Simulation summary

[r²SCAN] Pt₂RhSb [P4/mmm]: C11 = 282 GPa, C12 = 191 GPa, C13 = 180 GPa, C33 = 276 GPa, C44 = 53.5 GPa, C66 = 73.8 GPa
[r²SCAN] Al5O6(BO3) [Cmc21]: C44 = 84.3 GPa, C55 = 102 GPa, C66 = 81.6 GPa
[r²SCAN+rVV10] C₁₆H₁₂N₂O₂ [P-1]: C44 = 12.1 GPa, C55 = 12.6 GPa, C66 = 9.9 GPa, C14 = 1.0 GPa, C15 = 0.8 GPa, C16 = 2.2 GPa
[r²SCAN] Mg₃Cu₄Ge₂ [P-62m]: C11 = 143 GPa, C12 = 71.5 GPa, C13 = 61.2 GPa, C33 = 144 GPa, C44 = 28.3 GPa
[r²SCAN] LaRuPF [P4/nmm]: C11 = 247 GPa, C12 = 83.5 GPa, C13 = 95.2 GPa, C33 = 158 GPa, C44 = 64.9 GPa, C66 = 103 GPa
[r²SCAN+U and HSE06] LuFe₂O₄ [Pm]: C11 = 206 GPa, C12 = 117 GPa, C13 = 95.7 GPa, C22 = 270 GPa, C23 = 172 GPa, C33 = 311 GPa
[r²SCAN] Tb2TiO5 [Pnma]: C44 = 100 GPa, C55 = 60.5 GPa, C66 = 73.8 GPa
[r²SCAN+rVV10] TaTe₃ [Cmcm]: C11 = 114 GPa, C12 = 9.8 GPa, C13 = 25.4 GPa, C22 = 51.6 GPa, C23 = 19.3 GPa, C33 = 142 GPa
[r²SCAN] BaBON [P2₁/c]: C11 = 114 GPa, C12 = 54.4 GPa, C13 = 56.9 GPa, C22 = 171 GPa, C23 = 53.6 GPa, C33 = 96.8 GPa
[r²SCAN] CaCoC [P2₁/c]: C46 = -29.8 GPa
[r²SCAN] Ba₄CuAu₃ [Pmm2]: C11 = 48.0 GPa, C12 = 26.6 GPa, C13 = 19.4 GPa, C22 = 46.6 GPa, C23 = 22.8 GPa, C33 = 35.5 GPa
[r²SCAN+U] rubidium hexafluorotungstate(V) (RbWF₆) [P-1]: C44 = 13.1 GPa, C55 = 12.2 GPa, C66 = 12.0 GPa, C14 = 2.0 GPa, C15 = -3.9 GPa, C16 = -3.6 GPa
[r²SCAN] CaCu2ZnGa [Imm2]: C44 = 25.2 GPa, C55 = 22.2 GPa, C66 = 17.3 GPa
[r²SCAN] Sc3Te2Se [C2/m]: C11 = 115 GPa, C12 = 41.8 GPa, C13 = 53.7 GPa, C22 = 118 GPa, C23 = 52.8 GPa, C33 = 112 GPa
[r²SCAN+U] MgTi₈O₁₆ [P1]: C24 = -19.2 GPa, C25 = -23.1 GPa, C26 = -26.0 GPa, C34 = -17.7 GPa, C35 = -16.5 GPa, C36 = -21.4 GPa
[r²SCAN+rVV10] YSbSe₃ [P2₁/m]: C46 = -1.0 GPa
[r²SCAN] Ca₅Hg₃ [I4/mcm]: C11 = 38.6 GPa, C12 = 31.2 GPa, C13 = 28.6 GPa, C33 = 33.9 GPa, C44 = 16.6 GPa, C66 = 15.5 GPa
[r²SCAN+U] Mn₂Ta₂O₇ [C2/m]: C44 = 29.2 GPa, C55 = 35.7 GPa, C66 = 29.1 GPa, C15 = 3.1 GPa, C25 = 9.6 GPa, C35 = -1.9 GPa
[r²SCAN] Ca₂HgPb [Fm-3m]: C11 = 82.1 GPa, C12 = 16.5 GPa, C44 = 27.6 GPa
[r²SCAN+rVV10] Tl₂PbHfS₄ [C2/c]: C46 = 10.9 GPa
[r²SCAN] CuCrZrS₄ [Cm]: C46 = -0.7 GPa
[r²SCAN] La2CoRuSi2 [P-4m2]: C11 = 177 GPa, C12 = 62.9 GPa, C13 = 34.2 GPa, C33 = 52.2 GPa, C44 = 27.2 GPa, C66 = 98.5 GPa
[r²SCAN] W₃Mo [Cmmm]: C44 = 174 GPa, C55 = 140 GPa, C66 = 141 GPa
[r²SCAN+rVV10] CaLa₆Se₈ [Fm-3m]: C11 = 157 GPa, C12 = 19.2 GPa, C44 = 20.0 GPa